Task: estimate the LDA result for wolframite-type NiMoO4 (P2/c, No. 13) (remark: not the ground state).
Answer: total spin moment per formula unit 2.00 μB

Task: estimate the LDA result for TiNbVN3 (Imm2, No. 44).
Answer: total spin moment per formula unit 0.00 μB

Task: estimate the HSE result for RbGa5SnP6 (P3m1, No. 156).
Answer: total spin moment per formula unit 0.00 μB

Q: What does HSE06+D3(BJ) give for perovskite CaRuO3?
A: The total spin moment per formula unit is 2.0 μB.

Q: What does r2SCAN+rVV10 give for Pd2Te3S (P63mc, No. 186)?
A: The total spin moment per formula unit is 0.00 μB.

Task: estimate the r²SCAN result for TiNi4Ga3 (R-3m, No. 166).
Answer: total spin moment per formula unit 0.00 μB

Task: estimate the r2SCAN+D4 result for UB4 (P4/mbm, No. 127) (remark: in its own antiferromagnetic order).
Answer: total spin moment per formula unit 0.00 μB

Task: estimate the r2SCAN+rVV10 result for Pb2Y2O7 (Fd-3m).
Answer: total spin moment per formula unit 0.00 μB

Task: estimate the GGA-PBEsol result for MnFe3Al4 (Im-3m, No. 229) (remark: the magnetic order is undecided).
Answer: total spin moment per formula unit 0.00 μB

Task: estimate the r2SCAN+rVV10 result for Zn2BeO3 (Cc).
Answer: total spin moment per formula unit 0.00 μB

Task: estimate the r²SCAN result for GeRu2O5 (Pmn21, No. 31).
Answer: total spin moment per formula unit 0.00 μB

Task: estimate the r²SCAN result for Ba3IrO6 (Fm-3m, No. 225).
Answer: total spin moment per formula unit 0.00 μB

Task: estimate the r²SCAN result for NaOsAsO6 (P312, No. 149).
Answer: total spin moment per formula unit 0.00 μB

Q: What does HSEsol give for ZnSnSbP (Cc, No. 9)?
A: The total spin moment per formula unit is 0.00 μB.

Task: estimate the r²SCAN result for Gd5Sc3O12 (P21/c, No. 14) (remark: the magnetic order is undecided).
Answer: total spin moment per formula unit 7.0 μB

Q: What does r²SCAN give for ZrTi5Mn4 (P4/mmm)?
A: The total spin moment per formula unit is 2.46 μB.

Q: What does HSE give for CrSO4 (C2/c, No. 15) (remark: other calculations of this phase find no net moment)?
A: The total spin moment per formula unit is 4.00 μB.

Task: estimate the r2SCAN+rVV10 result for Cs2Ag2Ni(SCN)6·2H2O (P21/c, No. 14).
Answer: total spin moment per formula unit 2.00 μB

Q: What does r²SCAN give for Pd7Se4 (P21212, No. 18)?
A: The total spin moment per formula unit is 0.00 μB.

Task: estimate the r2SCAN+rVV10 result for Hg3BeS4 (I-42m, No. 121).
Answer: total spin moment per formula unit 0.00 μB

Q: What does r²SCAN give for AgCuMgF6 (P-31c, No. 163)?
A: The total spin moment per formula unit is 0.00 μB.

Q: What does r2SCAN+rVV10 give for Y2GaP3 (Pnma)?
A: The total spin moment per formula unit is 0.00 μB.

Q: What does GGA-PBEsol give for Sr3FeBi2O9 (P-3m1, No. 164) (remark: another spin order may be lower)?
A: The total spin moment per formula unit is 3.43 μB.

Q: What does LDA give for O3-NaNiO2 (R-3m) (remark: another spin order may be lower)?
A: The total spin moment per formula unit is 1.00 μB.